r2SCAN+rVV10 gives RbK3ZnSb2 in P63/mmc an atomic volume of 39.2 Å^3/atom.

r2SCAN+U+rVV10 gives ordered K$_{0.5}$Li$_{0.5}$FeI$_{4}$ in C2/m an atomic volume of 40.1 Å^3/atom.

HSE06 predicts that wurtzite aluminum nitride (structure from r2SCAN relaxation) has a theoretical band gap of 5.60 eV. When AlN (P63mc) is measured, the band gap is 6.2 eV (2H, 300 K).

HSE06 gives Br$_{2}$CLu$_{2}$ in R$\bar{3}$m a theoretical band gap of 1.60 eV.

HSE06 predicts that barium strontium titanium oxide (BaSr$_{2}$Ti$_{3}$O$_{9}$) in P4/mmm (biaxially strained by +1% in the (100) plane, cell otherwise fixed) has a theoretical band gap of 3.12 eV.

optB88-vdW predicts that CdEuGeSe$_{4}$ in Ama2 has a formation enthalpy of -0.89 eV atom⁻¹.

r2SCAN+U predicts that niobium molybdenum oxide (Nb$_{2}$MoO$_{6}$) in C2/m has an atomic volume of 10.9 Å^3/atom.

DD-PBE0 predicts that tin magnesium selenide (SnMgSe$_{2}$) in P6$_{3}$mc (uniaxially strained by +1.6% along [1$\bar{1}$00], zero transverse strain) has a theoretical lowest direct band-gap energy E$_{dir}$ of 2.120 eV.

r2SCAN predicts that intermetallic ScNi$_{2}$Zn$_{2}$ in C2/m has an atomic volume of 13.7 Å^3/atom.

r2SCAN+D3(BJ) gives C$_{2}$F$_{6}$S$_{2}$Te$_{6}$Zn in R$\bar{3}$ an atomic volume of 22.5 Å^3/atom.

r2SCAN+rVV10 predicts that C$_{15}$H$_{10}$F$_{2}$O in P$\bar{1}$ has an elastic constant C$_{45}$ of 0.7 GPa, an elastic constant C$_{46}$ of -0.5 GPa and an elastic constant C$_{56}$ of 0.3 GPa.

r2SCAN+rVV10 shifted to the HSE06 gap gives KLaS$_{4}$Si in P2$_{1}$ an E$_{onset}$ (direct absorption, α = 1/μm) of 3.77 eV, a theoretical absorption onset relative to the band gap of 0.15 eV, an E$_{onset}$ (direct absorption, α = 10/μm) of 4.40 eV, an optical absorption coefficient for vertical transitions at a wavelength of 589 nm of 0.00 per μm and a theoretical maximum power conversion efficiency of a 0.5 μm thick solar cell from direct absorption of 0.3 %.

r2SCAN+rVV10 with HSE06 band edges gives the $\mathrm{V_{As}}$ defect in ordered AlSb$_{0.5}$As$_{0.5}$ in P$\bar{4}$m2 (remark: further charges may be stable) a ZPL (h⁺ capture at q = 0) of 0.70 eV, a relaxation energy for hole capture in charge state 0 of 0.58 eV, a mean phonon energy ħω for hole capture at q = 0 of 14 meV, a lower bound on the electron–phonon coupling strength (Huang–Rhys S) for hole capture at defect charge 0 of 41.4 and a classical activation energy for non-radiative capture of a hole by the defect with charge 0 of 0.01 eV.

r2SCAN gives intermetallic HfZrMoPt in P4mm a real part of the dielectric function at 633 nm of 2.5 and an imaginary part of the dielectric function at 633 nm of 24.

r2SCAN gives SrGa4Al8O19 in P63/mmc a total magnetic moment per atom of 0.00 μB per atom.

r2SCAN gives Mg2CdO3 in P-3m1 (+1.6% biaxial strain in the (10-10) plane, other dimensions held) a strain energy of 5.953 meV per atom and a mean in-plane normal stress in the tension-positive convention of 5.829 GPa.

r2SCAN gives ErP in Fm-3m an erbium 5d occupation number per atom of 2.0, a phosphorus 3p occupation number per atom of 4.0 and a barycentre of the filled part of the P 3p band referenced to the Fermi energy of -2.30 eV.

r2SCAN predicts that Ca2CeF8 in C2/m has an E_above_hull of 28 meV per atom, an energy of cohesion of 5.48 eV atom⁻¹ and a crystal density of 4.49 g cm⁻³.

r2SCAN gives intermetallic Ca$_{2}$RhAu in P4/mmm (remark: metallic, and in good metals electrons carry most of the heat) a bulk/shear modulus ratio of 2.17, a speed of longitudinal sound waves of 3.75 km s⁻¹, a transverse wave speed c$_{T}$ of 2.01 km s⁻¹, an average sound speed v$_{avg}$ of 2.24 km s⁻¹, a Debye temp. of 240 K and a minimum lattice thermal conductivity κ$_{min}$ of 0.56 W m-1 K-1.

HSE06 + spin-orbit coupling predicts that CB electrons in zinc oxysulfate in P2$_{1}$/m has a S at carrier concentration 1e+18 cm⁻³ and T = 900 K of -536 uV/K, a S at carrier concentration 1e+19 cm⁻³ and T = 900 K of -340 uV/K and a S at carrier concentration 1e+20 cm⁻³ and T = 900 K of -157 uV/K.

r2SCAN gives wurtsalt N$_{2}$ZnZr in P3m1 (remark: signs depend on the cell's orientation) a r$_{22}$^ion of 1.61 pm/V, a r$_{51}$^ion of 2.12 pm/V, a r$_{13}$^ion of -0.40 pm/V and a r$_{33}$^ion of 1.20 pm/V.

r2SCAN predicts that Na3BrCl2 in P-3m1 has a m$_{h}$ (∥ ab) of 1.7 m₀.

r2SCAN+rVV10 gives HMoS in P2$_{1}$/m a L* (CIELAB colour) of 63, a CIELAB a* (+ red, − green) of -1, a b* coordinate in CIELAB colour space of -1 and a CIELAB chroma C* of 1.

r2SCAN+rVV10 with HSE06 band edges predicts that Cu on Ga's site in Cu3Ga3Te4Se2 in C2 (site 4c at 0.21 0.99 0.47, in the growth that favours it most) has a defect formation energy at the valence band maximum (q = 0) of 1.08 eV, a defect formation energy at the valence band maximum (q = -1) of 1.15 eV and a defect formation energy at the valence band maximum (q = -2) of 1.46 eV.